When Cs2Mg2Si2O7 [P-31m] is calculated with B1WC, the computed E_gap is 6.1 eV.

We ran hybrid DFT (HSE06) on BaPd2F8 [#12] and found that its computed E_gap is 3.2 eV.

When SrCaCdAsSb [#36] (uniaxially strained by +2% along [100], zero transverse strain) is calculated with hybrid DFT (HSE06), the computed E_gap is 1.2 eV.

When Cu2I4BrCl [Pm] is calculated with hybrid DFT (HSE06), the computed E_gap is 1.5 eV.

When BaZnH2O2At2 [#8] is calculated with DSH, the computed E_gap is 4.2 eV.

When hexagonal perovskite rubidium magnesium hydride [#194] is calculated with DFT (r2SCAN), the computed E_gap is 3.3 eV.

We ran hybrid DFT (HSE06) on Ca2PtSb2 [#12] and found that its computed E_gap is 0.0 eV.

We ran DFT-PBEsol on BeAg2GeSe4 [I-4] and found that its computed E_gap is 0.6 eV.

When BaCaSn [#62] is calculated with hybrid DFT (HSE06), the computed E_gap is 0.6 eV.

When CuMnRuO6 [P-31c] is calculated with r²SCAN+U, the computed E_gap is 0.0 eV.

We ran hybrid DFT (HSE06) on Sn4GeTe5 [R-3m] and found that its computed E_gap is 0.2 eV.

When Te2Se [#160] (1 GPa) is calculated with r²SCAN+D3(BJ), the computed E_gap is 0.5 eV.